strontium monoxide (space group P6$_3$/mmc) | DFT-r2SCAN | volume of the conventional unit cell (Z = 2) 68.07 Å³
intermetallic Sc$_4$RhLi$_2$Ga (space group R-3m) | DFT-r2SCAN | volume of the conventional unit cell (hexagonal axes, 24 atoms) 443.7 Å³
Sb2Se2S (space group R-3m) | r²SCAN+rVV10 | volume of the conventional unit cell (hexagonal axes) 392.7 Å³ | number of atoms in the cell 15 | volume per atom 26.18 Å³
Zr3V4Ge4 (space group I4/mmm) | DFT-PBEsol | volume of the conventional unit cell (Z = 2) 353.5 Å³